Compound  Symmetry  Case  Functional  Remark  Result
PrCuSn  P63/mmc  119Sn Mössbauer spectrum  DFT (r2SCAN)  -  δ(Sn) relative to CaSnO₃ or SnO₂ 1.69 mm/s; quadrupole splitting ΔE_Q of Sn 0.01 mm/s; EFG V_zz (Sn) -0.178 ×10²¹ V/m²; Sn quadrupolar asymmetry parameter η_Q 0.00
P4/nmm Ta2Se(001) on Fddd TiSi2(001)  -  -  r2SCAN+rVV10  -  W_sep 0.72 J/m^2; shortest interatomic distance across the interface 2.83 Å; contact potential V_c 0.20 eV
KSb₂  C2/m  holes  r2SCAN + spin-orbit coupling  The undoped crystal's own electrons and holes change the coefficient by 10 μV/K or more up to 10¹⁹ per cm³ at 600 K and up to 10²⁰ at 900 K, and the second set's often at heavier doping and lower temperature too. Those values, of which some even have their sign reversed, hang on the gap, and on giving electrons and holes the same relaxation time. r2SCAN usually makes a gap too narrow. HSE06 gives these bands a gap of 0.64 eV  thermoelectric power (TEP) at 900 K with doping of 1e+18 per cubic centimetre -114 uV/K; thermoelectric power (TEP) at 900 K with doping of 1e+19 per cubic centimetre 94 uV/K; thermoelectric power (TEP) at 900 K with doping of 1e+20 per cubic centimetre 291 uV/K; thermoelectric power (TEP) at 900 K with doping of 1e+21 per cubic centimetre 104 uV/K
Ta₃W₂Mo  P4/mmm  -  DFT-PBEsol  without LO-TO splitting  top zone-centre optical mode 230 cm^-1
CuAgHfP2  Cm  -  RPA@r2SCAN  -  energy of mixing ΔE_mix (reference states: Cu₂HfP₂ and Ag₂HfP₂, both in space group P3̄m1) 36.33 meV atom⁻¹
Sc₃In₂Se₆  C2/m  -  r2SCAN+rVV10  -  C44 27.8 GPa; C55 27.9 GPa; C66 33.4 GPa; C15 -9.5 GPa; C25 8.9 GPa; C35 -0.2 GPa
Mn3Pd3Pt2  Cmmm  -  DFT (r2SCAN)  -  Mn 3d PDOS per atom integrated over occupied states 5.4; centre of gravity of the occupied Mn 3d states with respect to the Fermi energy -3.08 eV; Pd 4d PDOS per atom integrated over occupied states 9.4; centre of gravity of the occupied Pd 4d states with respect to the Fermi energy -2.90 eV; Pt 5d PDOS per atom integrated over occupied states 9.1; centre of gravity of the occupied Pt 5d states with respect to the Fermi energy -3.10 eV
CuPt2S4  P2/m  Pt vacancy, site 1h at 0.5 0.5 0.5, in the growth that favours it most  r2SCAN with HSE06 band edges  further charges may be stable  formation energy in the +1 charge state with the Fermi level at the valence band maximum 2.19 eV; formation energy in the -2 charge state with the Fermi level at the valence band maximum 2.70 eV
CdI₂  R3̄m  T = 300 K  r2SCAN+rVV10  -  median MFP of heat-carrying phonons 11 nm; median heat-carrier speed 1.3 km s⁻¹; median lifetime of the phonons responsible for heat conduction 5.9 ps
Zr₆C₅  C2/m  -  DFT (r2SCAN)  -  ΔE_f -0.97 eV atom⁻¹
InAlTeO6  P-31c  at 600 K  DFT (r2SCAN)  -  median MFP of heat-carrying phonons 27 nm; median heat-carrier speed 3.6 km s⁻¹; median lifetime of the phonons responsible for heat conduction 6.8 ps
CaGeF₆  R3̄m  -  vdW-DF2  without LO-TO splitting  top zone-centre optical mode 588 cm^-1
Ga₅AlP₂As₄  Pmm2  +1.8% shear deformation between [010] and [001]  LDA+SOC  -  calculated band-gap energy 0.81 eV
V₅Cr  P3̄m1  double counting: fixed, bands: pbesol, kelvin: 600  PBEsol+DMFT at 600 K with a fixed double counting  -  magnetic-ion contribution to the states at the poorer edge of the DMFT gap (0 if there is no gap or a wide band sets it) 0.00 %
NbAs  P-6m2  -  DFT (r2SCAN)  -  400–700 nm absorption cross section per volume of a sphere in water in the small-particle limit 10 μm²/μm³; 700–1350 nm absorption cross section per volume of a sphere in water in the small-particle limit 3.1 μm²/μm³
SrAgPb₂Cl₈  P2/m  -  r2SCAN+rVV10  -  imaginary part of the dielectric constant due to interband transitions at 0.5 eV 1.7; imaginary part of the dielectric constant due to interband transitions at 0.75 eV 1.1; imaginary part of the dielectric constant due to interband transitions at 1 eV 0.57; imaginary part of the dielectric constant due to interband transitions at 1.25 eV 0.22; imaginary part of the dielectric constant due to interband transitions at 1.5 eV 0.45; imaginary part of the dielectric constant due to interband transitions at 2 eV 0.84
Cs5Br4F  I4  -  r2SCAN+rVV10  -  Cs 5p PDOS per atom integrated over occupied states 6.0; occupied Cs 5p band centre relative to the VBM -6.35 eV; Br 4p PDOS per atom integrated over occupied states 5.8; occupied Br 4p band centre relative to the VBM -0.34 eV; F 2p PDOS per atom integrated over occupied states 5.9; occupied F 2p band centre relative to the VBM -1.09 eV
K₂HfSe₃  C2/m  -  r2SCAN+rVV10  -  E_hull 0.0 meV atom⁻¹; cohesive energy 4.34 eV atom⁻¹; crystal density 4.91 g/cm³; SOC-corrected formation energy -1.568 eV atom⁻¹
C₉H₁₀N₄O₂  P1̄  -  r2SCAN+rVV10  -  bulk elastic modulus 13 GPa
RbTlNpBr₆  P3̄1c  -  r2SCAN+U  -  Bader partial charge averaged over Rb sites 0.87 e; Bader partial charge averaged over Tl sites 0.75 e; Bader partial charge averaged over Np sites 2.18 e; Bader partial charge averaged over Br sites -0.63 e
NiRh2Zn8  Immm  -  DFT (r2SCAN)  -  400–700 nm absorption cross section per volume of a sphere in water in the small-particle limit 20 μm²/μm³; 700–1350 nm absorption cross section per volume of a sphere in water in the small-particle limit 5.3 μm²/μm³
RhSF  P3m1  fluorine antisite on the sulfur site (F_S), at the chemical potential limit most favorable to the defect  r2SCAN+rVV10 with HSE06 band edges  -  formation energy in the +1 charge state with the Fermi level at the valence band maximum 0.59 eV; formation energy in the 0 charge state with the Fermi level at the valence band maximum 1.59 eV; formation energy in the -1 charge state with the Fermi level at the valence band maximum 3.00 eV
TaW₂  Cmme  -  PET-OMat-S (machine-learned potential)  -  cell volume per atom 16.8 A^3/atom
C2/c Ta₂O₅ (111) on a C2/c GdNbO₄ (010) substrate  -  -  r2SCAN+rVV10 with HSE06 band edges  4f levels left out  VBM of Ta₂O₅ relative to GdNbO₄ 0.95 eV; CBM of Ta₂O₅ relative to GdNbO₄ 0.45 eV
Ca(OH)I  C2/m  -  r2SCAN+rVV10  -  C46 2.5 GPa
LiHSeO₃ (010) surface  P2₁2₁2₁  outermost layer O, subsurface O and LiH, from the bulk band edges  DFT (r2SCAN)  -  surface electron affinity χ 1.68 eV
BaPt2P2  P4/nmm  -  DFT (r2SCAN)  -  mean Ba Bader volume 24.6 Å3; mean Pt Bader volume 21.6 Å3; mean P Bader volume 17.8 Å3
BaLaZn2Ge2  P-3m1  -  DFT (r2SCAN)  -  worst-axis resistivity scaling figure of merit ρ_0 × λ 120 ×10⁻¹⁶ Ω m²
Ni₃IrZn  P2₁/c  -  DFT (r2SCAN)  -  mean Ni Bader volume 10.7 Å3; mean Ir Bader volume 16.4 Å3; mean Zn Bader volume 10.5 Å3
V2MnPd8  C2/m  -  DFT (r2SCAN)  -  cell volume per atom 14.7 A^3/atom
Li4ZnCl6  Cc  -  DFT (r2SCAN)  -  electron density-of-states effective mass 0.50 m_0; effective conduction band density of states (300 K) 8.8e+18 cm⁻³; splitting between the lowest and second-lowest conduction bands 0.92 eV; effective mass of holes 3.9 m_0; valence band DOS mass 5.9 m_0; effective density of states in the valence band at 300 K 3.6e+20 cm⁻³
α-CaCr₂O₄  -  T = 600 K  r2SCAN+U  -  frequency at which the normalised accumulated lattice thermal conductivity reaches 50% 100 cm^-1; frequency at which the normalised accumulated lattice thermal conductivity reaches 90% 260 cm^-1